Compound & Space group & System & Method & Remark & Result \\
\hline
CrSiF6 & P-1 & - & r2SCAN + spin-orbit coupling & - & magneto-crystalline anisotropy energy density K_MCA 0.77 MJ/m³; E_MAE 0.45 meV per magnetic atom; anisotropy field 3.9 T; hardness parameter κ 1.98; theoretical limit of the magnetic energy product (BH)_max 49 kJ/m³; μ₀M_spin 0.50 T \\
UCoAl4 & P-62m, No. 189 & - & r²SCAN & - & N(EF) including spin-orbit coupling 0.45 per eV per atom \\
BaSb3 & P21/c, No. 14 & P = 2 GPa & evGW@r2SCAN & - & calculated lowest direct band-gap energy E_dir 0.875 eV \\
ZnCd3At8 & P-3m1, No. 164 & - & rVV10 & - & bulk modulus B 21 GPa \\
LaNiRhGaSb & P4/nmm, No. 129 & - & r²SCAN & - & ε′(633 nm) -0.64; ε2 at 633 nm 18 \\
CaLaMnFeO6 & Pc, No. 7 & - & r2SCAN+U & - & net spin moment 0.80 Bohr magnetons per atom \\
cubic Y2O3(110) covered by tetragonal CrO2(100) & - & - & r2SCAN+rVV10 & this method failed a lab check: work of separation & interfacial work of separation 1.29 J/m2 \\
TlNbF6 & R-3 & - & r2SCAN shifted to the HSE06 gap & - & threshold energy for direct absorption of 1 per micrometer 5.32 eV; calculated offset of the absorption onset above the band gap 0.00 eV; threshold energy for direct absorption of 10 per micrometer 5.42 eV; optical absorption coefficient for vertical transitions at a wavelength of 589 nm 0.00 per μm; maximum theoretical PV efficiency for a 0.5-micrometer-thick absorber (direct absorption only) 0.0 % \\
GdCu3(OH)6Cl3 & P-3m1, No. 164 & - & r2SCAN+U & - & gadolinium electric field gradient (Vzz) 16.1 ×10²¹ V/m²; ηQ(Gd) 0.01; unsigned quadrupole coupling constant (QCC) of Gd 493 MHz; maximum gadolinium nuclear quadrupole resonance (NQR) frequency 246 MHz; copper electric field gradient (Vzz) -14.9 ×10²¹ V/m²; ηQ(Cu) 0.01 \\
Ba3Hf2S7 & I4/mmm & - & HSE06 + spin-orbit coupling & - & S (undoped, τ ∝ 1/DOS, 900 K) -854 uV/K \\
V4OF11 & P1, No. 1 & - & r2SCAN+U and HSE06 & - & highest longitudinal-optic (LO) polar mode frequency 849 cm^-1 \\
melt-quenched amorphous SiAlOxNy (Si:Al = 93:7, O:N = 9:91) & - & - & r2SCAN+rVV10 & a learned potential made the glass & harmonic lattice specific heat CV at 100 K 0.160 kJ/(kg K); harmonic lattice specific heat CV at 150 K 0.312 kJ/(kg K); harmonic lattice specific heat CV at 200 K 0.455 kJ/(kg K); harmonic lattice specific heat CV at 250 K 0.581 kJ/(kg K); harmonic lattice specific heat CV at 300 K 0.689 kJ/(kg K); harmonic lattice specific heat CV at 400 K 0.850 kJ/(kg K) \\
ZnBeTe2 & Pmn21, No. 31 & F-for-Te substitution (F_Te), at (0, 0.1, 0.38), Wyckoff 2a & r2SCAN+rVV10 with HSE06 band edges & - & no. of unpaired e⁻ (charge +1) 0.00; no. of unpaired e⁻ (charge -1) 0.00; no. of unpaired e⁻ (charge -2) 1; no. of unpaired e⁻ (charge -3) 0.00 \\
CuTa2Te4 & Pm, No. 6 & - & r²SCAN & - & imaginary part of the interband dielectric function at 0.5 eV 23; imaginary part of the interband dielectric function at 0.75 eV 20; imaginary part of the interband dielectric function at 1 eV 17; imaginary part of the interband dielectric function at 1.25 eV 11; imaginary part of the interband dielectric function at 1.5 eV 6.9; imaginary part of the interband dielectric function at 2 eV 6.5 \\
junction between Al0.75In0.25N and In0.0625Al0.0625Ga0.875N on a (0001) GaN substrate & - & - & HSE06 + spin-orbit coupling & - & conduction band lineup (second layer measured from the first layer) -0.209 eV; calculated energy gap of the first layer 3.569 eV; calculated energy gap of the second layer 3.071 eV \\
Ag2MnSiSe4 & I-42m, No. 121 & - & r2SCAN+rVV10 & - & hole effective mass in the ab plane 1.2 m_0; hole effective mass along c 4.0 m_0 \\
Nb2MoWPt2Al10 & Fmm2, No. 42 & P = 7.5 GPa & GGA-PBEsol & - & average volume per atom 14.5 Å3/atom \\
C8H9NO6 & P-1, No. 2 & - & r2SCAN+rVV10 shifted to the HSE06 gap & - & RI (long-wavelength limit) 1.70; high-frequency dielectric constant ε∞ 2.89; refractive index at a wavelength of 589 nm 1.74; zero-frequency electronic birefringence Δn(0) 0.333; birefringence at a wavelength of 589 nm 0.372; Abbe number Vd 25 \\
ScMn12 & I-4m2, No. 119 & - & r²SCAN & - & 3d-projected electron count per Sc site in the occupied bands 1.9; centre of gravity of the occupied Sc 3d states with respect to the Fermi energy -1.89 eV; 3d-projected electron count per Mn site in the occupied bands 5.6; centre of gravity of the occupied Mn 3d states with respect to the Fermi energy -3.37 eV \\
CeCrS3 & Pnma, No. 62 & - & r²SCAN & - & conduction-band effective mass 0.59 m_0 \\
Na2RhH2F8 & C2/m, No. 12 & - & r²SCAN & - & formation energy from the elements -2.17 eV per atom \\
In3BP3As & Amm2, No. 38 & - & optB86b-vdW & doubtful: the gap is so narrow that the bands may be crossed or inverted & calculated lowest direct band-gap energy E_dir 0.067 eV \\
K2AuP & Cmcm, No. 63 & at a temperature of 300 K & r2SCAN+rVV10 & - & median heat-carrier MFP 11 nm; v_median of heat-carrying phonons 1.5 km s⁻¹; median heat-carrier lifetime 6.8 ps \\
TlSmMo2O8 & Pbcn, No. 60 & - & r2SCAN shifted to the HSE06 gap & - & RI (long-wavelength limit) 2.06; high-frequency dielectric constant ε∞ 4.23; refractive index at a wavelength of 589 nm 2.12; zero-frequency electronic birefringence Δn(0) 0.046; birefringence at a wavelength of 589 nm 0.052; Abbe number Vd 24 \\
Sc2In2N & R-3m & - & linear response in r2SCAN & - & electron-phonon coupling parameter λel-ph 0.47 \\
Hf3Cu4Si6 & I4/mmm & - & r²SCAN & - & calculated E_gap 0.00 eV \\
V15Al & Pm-3m, No. 221 & - & r²SCAN & - & minimum V–V interatomic distance 2.53 Å; distance between the nearest vanadium and aluminum atoms 2.67 Å \\
a-HfO2 with a Lu overlayer & - & - & r²SCAN & a learned potential made the glass; this method failed a lab check: effective work function on HfO₂ & eWF 3.355 eV \\
R-3m KLaS2(0001) on R-3c Al2O3(0001) & - & - & r2SCAN+rVV10 & - & interfacial work of separation 0.748 J/m2; shortest distance across the interface 2.43 Å; interface dipole (ID) -2.57 eV \\
YAu2Zn3 & P6/mmm & - & r²SCAN & - & imaginary part of the interband dielectric function at 3 eV 12; imaginary part of the interband dielectric function at 5 eV 8.2 \\
ZrV3O9 & Cc, No. 9 & - & PBEsol+DMFT at 600 K & - & magnetic-ion share of the DMFT DOS at the gap edge where that share is smaller (0 if gapless or if a wide band sets the gap) 38 % \\
MgGaF5 & C2221, No. 20 & - & r²SCAN & - & single-crystal elastic constant C11 126 GPa; single-crystal elastic constant C12 52.6 GPa; single-crystal elastic constant C13 66.0 GPa; single-crystal elastic constant C22 155 GPa; single-crystal elastic constant C23 70.3 GPa; single-crystal elastic constant C33 150 GPa \\